Crystal; Space group; Case; Theory; Remark; Result
MgCdO2; R3m; Li on Mg's site; r²SCAN with HSE06 band edges; further charges may be stable; PL FWHM (300 K, electron capture, initial charge 0) 0.54 eV
ordered inverse spinel Zn2SnO4; P4122, tetragonal; Zn antisite on the Sn site; HSE; -; PL FWHM (300 K, electron capture, initial charge -1) 0.53 eV
chalcopyrite GaAlAs2; -; vanadium-on-Ga substitution; r²SCAN with HSE06 band edges; -; emission linewidth at 300 K for hole capture by the -1 charge state 0.19 eV
Sr3SbBO3; P63/mmc; B vacancy; r²SCAN with HSE06 band edges; -; PL FWHM (300 K, electron capture, initial charge -2) 0.51 eV